{"formula": "RuIrW2", "sg": "P4/mmm, #123", "xc": "PET-OMAD-S (machine-learned potential)", "remark": "without LO-TO splitting", "highest zone-center phonon [cm⁻¹]": 196}
{"formula": "AlNbMn2", "sg": "Fm-3m, #225", "case": "(111) surface, Mn termination above Al and, on the other side, Nb termination above Mn", "xc": "r2SCAN", "mean surface energy [J/m²]": 2.17, "mean tensile surface stress averaged over directions [N/m]": 1.6}
{"formula": "scheelite-type TcAgO4", "sg": "I41/a, #88", "xc": "r2SCAN", "strongest infrared line [cm-1]": 861, "strongest infrared line's intensity [km/mol]": 1659, "total infrared intensity [km/mol]": 2765, "highest polar longitudinal frequency [cm-1]": 918}
{"formula": "In3Mg2Sr", "sg": "P63/mmc, #194", "xc": "r2SCAN", "resistivity times mean free path along worst axis [×10⁻¹⁶ Ω m²]": 33.9}
{"formula": "SrGe6N8", "sg": "Imm2", "case": "holes", "xc": "r2SCAN + spin-orbit coupling", "Seebeck coefficient at 900 K (doping 1e+18 per cm³) [μV/K]": 784, "Seebeck coefficient at 900 K (doping 1e+19 per cm³) [μV/K]": 586, "Seebeck coefficient at 900 K (doping 1e+20 per cm³) [μV/K]": 388, "Seebeck coefficient at 900 K (doping 1e+21 per cm³) [μV/K]": 190}
{"formula": "chalcopyrite AlCuS2", "xc": "HSE06", "bulk modulus in HSE06 [GPa]": 81, "shear modulus in HSE06 [GPa]": 36, "Young's modulus in HSE06 [GPa]": 94, "measured": "bulk modulus 94 GPa (chalcopyrite)"}
{"formula": "NaPr2OsO6", "sg": "P21/c", "case": "(001) surface, ending in half a plane of Pr over O, from the bulk band edges", "xc": "HSE06", "remark": "4f levels left out", "surface ionization energy [eV]": 3.55}
{"formula": "RbInSe", "sg": "Cmcm", "case": "+2% uniaxial strain along [010]", "xc": "PBEsol", "lowest optical phonon at the zone centre (negative if imaginary) [cm⁻¹]": 42.75}
{"formula": "SnCu5Pt6", "sg": "Cmmm, #65", "xc": "r2SCAN", "mean Bader basin volume (Pt) [Å³]": 17.4, "mean Bader basin volume (Cu) [Å³]": 10.3, "mean Bader basin volume (Sn) [Å³]": 13.3}
{"formula": "Sn3Si6C", "sg": "Imm2", "case": "+1% biaxial strain in the (001) plane", "xc": "r2SCAN", "remark": "doubtful: the k-mesh, or the interpolation on it, may be too coarse", "density of states within about 0.2 eV of the Fermi level [states/eV per atom]": 0.133}
{"formula": "Ir4MgLa2Ge3", "sg": "P-4m2, #115", "xc": "r2SCAN", "electrons per atom (filled shells, La 5d)": 2.1, "band centre from the Fermi level (filled shells, La 5d) [eV]": -2.96, "electrons per atom (filled shells, La 4f)": 0.2, "band centre from the Fermi level (filled shells, La 4f) [eV]": -2.10, "electrons per atom (filled shells, Ir 5d)": 8.2, "band centre from the Fermi level (filled shells, Ir 5d) [eV]": -2.87}
{"formula": "beta-Ga2O3", "case": "C(O)–Si(Ga)", "xc": "PBE0", "binding energy (positive if they attract) (C_O(0) + Si_Ga(+1) → C_O–Si_Ga(+1)) [eV]": -0.15, "binding energy (positive if they attract) (C_O(-1) + Si_Ga(+1) → C_O–Si_Ga(0)) [eV]": 0.52, "binding energy (positive if they attract) (C_O(-2) + Si_Ga(+1) → C_O–Si_Ga(-1)) [eV]": 0.90}
{"formula": "Pr2SbO5F", "sg": "P21/c, #14", "xc": "r2SCAN", "hole mass (along b) [m_e]": 3.4, "hole mass (at 12° from c) [m_e]": 6.8, "hole mass (at 12° from the normal to the bc plane) [m_e]": 28}
{"formula": "Cd2As2O7", "sg": "P-1, #2", "xc": "r2SCAN", "onset of strong absorption (10 per μm) [eV]": 4.388, "reflectance at 589 nm [%]": 9.642, "refractive index at 589 nm": 1.901, "extinction coefficient at 589 nm": 0.000, "refractive index at 193 nm": 1.914, "extinction coefficient at 193 nm": 0.609}
{"formula": "cubic BaMoO3(100) on cation-ordered rock-salt Li3NbO4(100)", "xc": "r2SCAN+rVV10", "remark": "this method failed a lab check: work of separation", "work of separation [J/m²]": 2.10}
{"formula": "Ni16Zr3Tm5As12", "sg": "P-62m, #189", "xc": "r2SCAN", "nearest neighbours (Ni–As) [Å]": 2.24, "nearest neighbours (Zr–As) [Å]": 2.65, "nearest neighbours (Tm–As) [Å]": 2.91}
{"formula": "rock-salt GdAs", "xc": "r2SCAN+rVV10", "states at the Fermi level per eV per atom of its element (Gd 5d)": 0.074, "states at the Fermi level per eV per atom of its element (Gd 4f)": 0.012, "states at the Fermi level per eV per atom of its element (As 4s)": 0.00, "states at the Fermi level per eV per atom of its element (As 4p)": 0.074}
{"formula": "PtPdCaSi2", "sg": "I-4m2, #119", "xc": "r2SCAN", "quadrupole coupling size (Pd) [MHz]": 38.7, "highest NQR line (Pd) [MHz]": 11.6, "field gradient's asymmetry (Si)": 0.64}
{"formula": "TbNaO2", "sg": "I41/amd, #141", "case": "at 600 K", "xc": "r2SCAN", "cubic forces at classical thermal displacements percent of harmonic": 23, "four phonon percent of heat carrying phonons scattering": 28, "tunnelling percent of conductivity": 15}
{"formula": "Sc2Sr2BaO6", "sg": "I4/mmm, #139", "xc": "r2SCAN", "theoretical band gap [eV]": 2.35}
{"formula": "Ti3Na2Cl8", "sg": "C2/m, #12", "xc": "r2SCAN+U", "mean phonon frequency (Na) [cm-1]": 140, "mean phonon frequency (Ti) [cm-1]": 191, "mean phonon frequency (Cl) [cm-1]": 168}
{"formula": "chalcopyrite SnCdP2", "sg": "I-42d, #122", "case": "Al(Sn) defect", "xc": "HSE06", "remark": "further charges may be stable", "transition level above valence band (0/-1) [eV]": 0.03, "transition level below conduction band (0/-1) [eV]": 1.17}
{"formula": "rutile SnO2", "sg": "P42/mnm", "case": "Zn on Sn's site next to Zn on Sn's site", "xc": "HSE06", "remark": "Zn_Sn–Zn_Sn(-4) may not be converged; shallow levels aren't counted", "lowest stable charge [e]": -4}
{"formula": "Al2MgSiN4", "sg": "I-42m, #121", "case": "V(Al)^0 defect, Al-rich", "xc": "r2SCAN", "unrelaxed formation energy [eV]": 10.23, "change of net moment [μB]": 3}